Calculated properties

- GaSnSbO6 (space group P-31c): DFT-r2SCAN main component V_zz of the EFG tensor at Sb 3.44 ×10²¹ V/m², electric field gradient asymmetry η at the antimony nucleus 0.00, modulus of the antimony nuclear quadrupole coupling e²Qq/h 45.1 MHz, highest zero-field quadrupole resonance frequency of the Sb nuclei 13.5 MHz, main component V_zz of the EFG tensor at O -11.5 ×10²¹ V/m², electric field gradient asymmetry η at the oxygen nucleus 0.61
- BaW3O9 (space group Pmma, No. 51): r²SCAN+U main component V_zz of the EFG tensor at Ba 12.9 ×10²¹ V/m², electric field gradient asymmetry η at the barium nucleus 0.01, modulus of the barium nuclear quadrupole coupling e²Qq/h 73.6 MHz, highest zero-field quadrupole resonance frequency of the Ba nuclei 36.8 MHz